With DFT-HSE06, we obtain for the rubidium sodium lutetium oxide Rb$_3$Na$_2$Lu$_5$O$_{10}$ (P$\bar{1}$, triclinic) a calculated energy band gap of 4.83 eV. Calculations on intermetallic IrBe$_3$ (Pm$\bar{3}$m, cubic) with DFT-r2SCAN yield a calculated energy band gap of 0.00 eV.